Computed values

Q: What does PBEsol give for Ti5W (space group P6/mmm)?
A: The unit cell volume (6 atoms) is 96.63 Å³.

Task: estimate the PBE result for tetragonal Rb2PdCl4 (space group P4/mmm, No. 123).
Answer: unit cell volume (Z = 1) 241.8 Å³ and volume per atom 34.54 Å³

Q: What does PBEsol give for monoclinic Ca2TeO5 (space group C2/c, No. 15)?
A: The unit cell volume is 408.4 Å³ and the number of atoms in the cell is 32.

Task: estimate the PET-OMat-S (machine-learned potential) result for tetragonal NaGa4 (space group I4/mmm, No. 139).
Answer: unit cell volume (10 atoms) 207.8 Å³

Q: What does PBEsol give for monoclinic Zn3SiGe2N6 (space group C2/m, No. 12)?
A: The unit cell volume (24 atoms) is 220.8 Å³.

Task: estimate the PBE result for trigonal Co3Fe (space group P-3m1, No. 164).
Answer: unit cell volume 44.30 Å³ and number of atoms in the cell 4

Q: What does PET-OMat-S (machine-learned potential) give for monoclinic MgLi2SiSe2S2 (space group C2, No. 5)?
A: The unit cell volume is 352.5 Å³, the number of formula units Z is 2 and the volume per atom is 22.03 Å³.

Q: What does PBEsol give for monoclinic PtPdTeSe3 (space group Pc, No. 7)?
A: The unit cell volume (12 atoms) is 264.5 Å³.

Task: estimate the r²SCAN+rVV10 result for HgWI6 (space group P42/mcm).
Answer: unit cell volume 713.8 Å³ and number of atoms in the cell 16

Task: estimate the r²SCAN+SOC result for trigonal Sc2AgGa3 (space group P3m1, No. 156).
Answer: unit cell volume 110.2 Å³, number of formula units Z 1 and volume per atom 18.36 Å³

Q: What does r²SCAN+rVV10 give for orthorhombic KSc4S6 (space group Cmcm, No. 63)?
A: The unit cell volume is 909.0 Å³ and the number of formula units Z is 4.

Q: What does PBEsol give for hexagonal Y2In (space group P6_3/mmc, No. 194)?
A: The unit cell volume is 162.6 Å³ and the number of atoms in the cell is 6.

Q: What does PET-OMAD-S (machine-learned potential) give for orthorhombic GaAlP2 (space group Pmm2, No. 25)?
A: The unit cell volume is 243.5 Å³ and the number of formula units Z is 3.

Task: estimate the PET-MAD-S 1.6 (machine-learned potential) result for tetragonal Ag4InSnSb2 (space group P-4m2, No. 115).
Answer: unit cell volume 178.7 Å³ and number of atoms in the cell 8

Q: What does r2SCAN give for tetragonal Mn2CoNi (space group P4/mmm, No. 123)?
A: The unit cell volume is 47.84 Å³, the number of formula units Z is 1 and the volume per atom is 11.96 Å³.

Task: estimate the r²SCAN+D4 result for alpha-V2C.
Answer: unit cell volume 128.6 Å³ and number of formula units Z 4